First-principles data

KNa₃F₄ (Pm3̄m) was studied in GGA-PBEsol (remark: doubtful), where its mixing energy relative to NaF and KF in the Fm3̄m structure equals 62.94 meV atom⁻¹.